Calculated properties

Compound, Symmetry, Method, Result
Ba5Ta2O10, Cmc21, DFT-r2SCAN, heat of formation -3.17 eV atom⁻¹
C16H15N3, P-1, r2SCAN+D4, bulk modulus B 10 GPa